DFT results

crystal  symmetry  case  method  remark  result
sodium metathioborate  #167  vacancy on the Na sublattice  r2SCAN with HSE06 band edges  further charges may be stable  unpaired electrons (charge 0) 1; unpaired electrons (charge -1) 0.00
AsGeSe  #12  Sb substituting for Se  r2SCAN+rVV10 with HSE06 band edges  -  unpaired electrons (charge +1) 0.00; unpaired electrons (charge 0) 1
LaOSbZn  #129  vacancy on the O sublattice  r2SCAN with HSE06 band edges  further charges may be stable  unpaired electrons (charge +1) 1
BaN₂O₂Si₂  #60  vacancy on the Si sublattice  r2SCAN with HSE06 band edges  -  unpaired electrons (charge +4) 0.00; unpaired electrons (charge +2) 0.00; unpaired electrons (charge +1) 1; unpaired electrons (charge 0) 0.00; unpaired electrons (charge -1) 1; unpaired electrons (charge -4) 0.00
BaCF₂O₃Zn  #176  Al substituting for Zn  r2SCAN with HSE06 band edges  -  unpaired electrons (charge +1) 0.00; unpaired electrons (charge 0) 1; unpaired electrons (charge -1) 0.00
Ca(SCN)2  C2/c  N on S's site  r2SCAN with HSE06 band edges  -  unpaired electrons (charge +1) 0.00; unpaired electrons (charge 0) 1; unpaired electrons (charge -1) 0.00
Li₁₄O₁₄Pb₃Rb₂  #71  Cr substituting for Li, 8l site at (0, 0.35, 0.27)  r2SCAN with HSE06 band edges  further charges may be stable  unpaired electrons (charge +4) 1; unpaired electrons (charge +3) 2; unpaired electrons (charge +2) 3; unpaired electrons (charge +1) 4
AsNaO₉W₂  #19  vanadium substituting for W, at (0.11, 0.11, 0.65), Wyckoff 4a  r2SCAN with HSE06 band edges  -  unpaired electrons (charge +2) 1; unpaired electrons (charge +1) 0.00; unpaired electrons (charge -1) 0.00
Ca₅O₆Sr  #12  vacancy on the Sr sublattice  r2SCAN with HSE06 band edges  -  unpaired electrons (charge -1) 1; unpaired electrons (charge -2) 0.00
AsBiCa₂O₆  #36  Sn substituting for Bi  r2SCAN with HSE06 band edges  -  unpaired electrons (charge +1) 0.00; unpaired electrons (charge 0) 1; unpaired electrons (charge -1) 0.00
M'-lutetium tantalate  #13  Mn substituting for Ta  r2SCAN with HSE06 band edges  further charges may be stable  unpaired electrons (charge +1) 1; unpaired electrons (charge 0) 2; unpaired electrons (charge -1) 3; unpaired electrons (charge -2) 4; unpaired electrons (charge -3) 5
BeP₂Si  #122  vacancy on the Be sublattice  r2SCAN with HSE06 band edges  further charges may be stable  unpaired electrons (charge +2) 0.00; unpaired electrons (charge -1) 1; unpaired electrons (charge -2) 0.00
BiSnSbO6  P312  Si on Sb's site  r2SCAN with HSE06 band edges  further charges may be stable  unpaired electrons (charge 0) 1; unpaired electrons (charge -1) 0.00
M'-yttrium tantalate  #13  W substituting for Ta  r2SCAN with HSE06 band edges  -  unpaired electrons (charge +1) 0.00; unpaired electrons (charge 0) 1; unpaired electrons (charge -1) 2; unpaired electrons (charge -3) 0.00
ZnAu2F8  P21/c  F vacancy, site 4e at 0.07 0.1 0.19  r2SCAN with HSE06 band edges  further charges may be stable  unpaired electrons (charge +1) 0.00; unpaired electrons (charge 0) 1; unpaired electrons (charge -1) 0.00
O₆Sc₂W  #136  vacancy on the O sublattice, Wyck. 4f, x/a = 0.29, y/b = 0.29, z/c = 0  r2SCAN with HSE06 band edges  further charges may be stable  unpaired electrons (charge +2) 0.00; unpaired electrons (charge +1) 1